Simulation summary

Sc3AuN (R-3c)
functional: r2SCAN
N(EF): 0.75 per eV per atom

YFe (P63/mmc)
functional: r2SCAN+rVV10
N(EF): 0.79 per eV per atom

LaNiSb (I41md)
functional: r2SCAN
N(EF): 0.55 per eV per atom

Na2Ag2Br5 (Ima2)
functional: r2SCAN+rVV10
N(EF): 0.36 per eV per atom

Sr2Au3Ga4Sn (P-4m2)
functional: r2SCAN
N(EF): 0.37 per eV per atom

CaCr4C4 (I4/m)
functional: r2SCAN
N(EF): 0.36 per eV per atom

YNiSi3 (I4mm)
functional: r2SCAN
N(EF): 0.25 per eV per atom

BaCaPd2As2 (P-3m1)
functional: r2SCAN
N(EF): 0.66 per eV per atom

V2Pd8Pt (C2/m)
functional: r2SCAN
N(EF): 0.77 per eV per atom

Au3Sn2 (Fdd2)
functional: r2SCAN
N(EF): 0.25 per eV per atom

Ca4Al3Ge (Pmm2)
functional: r2SCAN
N(EF): 0.57 per eV per atom

Ca3Ni7C2 (R-3m)
functional: r2SCAN
N(EF): 0.31 per eV per atom